Calculated properties

[r2SCAN+rVV10 with HSE06 band edges] Sb2TeS2 (R3m), S vacancy, site 3a at 0 0 0.83, in the growth that favours it most (remark: further charges may be stable): ΔE_f(q = +2) with the Fermi energy at the VBM = -1.05 eV, ΔE_f(q = 0) with the Fermi energy at the VBM = 0.65 eV
[r2SCAN with HSE06 band edges] SrMgSi (strontium magnesium silicide) (Pnma, No. 62), Sr_Mg, in the growth limit that most favours this defect: ΔE_f(q = 0) with the Fermi energy at the VBM = 0.62 eV
[r2SCAN+rVV10 with HSE06 band edges] Sr6SeS5 (C2/m, No. 12), H_i, in the growth limit that most favours this defect: ΔE_f(q = +1) with the Fermi energy at the VBM = 0.02 eV, ΔE_f(q = -1) with the Fermi energy at the VBM = 4.12 eV
[r2SCAN with HSE06 band edges] Y4GeO8 (Pnma), N on O's site, site 4c at 0.4 0.25 0.31, in the growth that favours it most: ΔE_f(q = +2) with the Fermi energy at the VBM = 0.66 eV, ΔE_f(q = +1) with the Fermi energy at the VBM = 1.68 eV, ΔE_f(q = 0) with the Fermi energy at the VBM = 3.17 eV, ΔE_f(q = -1) with the Fermi energy at the VBM = 4.73 eV
[r2SCAN with HSE06 band edges] AgAl3As2Se2 (P-4m2, No. 115), O_As, in the growth limit that most favours this defect: ΔE_f(q = +1) with the Fermi energy at the VBM = 2.03 eV, ΔE_f(q = 0) with the Fermi energy at the VBM = 3.23 eV, ΔE_f(q = -1) with the Fermi energy at the VBM = 4.53 eV
[r2SCAN+rVV10 with HSE06 band edges] CsSmSiS4 (P212121), Mg on Sm's site, in the growth that favours it most: ΔE_f(q = +1) with the Fermi energy at the VBM = -0.01 eV, ΔE_f(q = 0) with the Fermi energy at the VBM = 1.29 eV, ΔE_f(q = -1) with the Fermi energy at the VBM = 2.26 eV
[r2SCAN with HSE06 band edges] CuHg2InS4 (copper mercury indium sulfide) (Pmn21, No. 31), Mg_In, in the growth limit that most favours this defect: ΔE_f(q = +1) with the Fermi energy at the VBM = 1.44 eV, ΔE_f(q = 0) with the Fermi energy at the VBM = 0.94 eV, ΔE_f(q = -1) with the Fermi energy at the VBM = 0.97 eV
[r2SCAN with HSE06 band edges] SrSiO3 (Pm-3m), Li on Sr's site, in the growth that favours it most (remark: further charges may be stable): ΔE_f(q = +1) with the Fermi energy at the VBM = 2.54 eV, ΔE_f(q = 0) with the Fermi energy at the VBM = 2.09 eV, ΔE_f(q = -1) with the Fermi energy at the VBM = 2.72 eV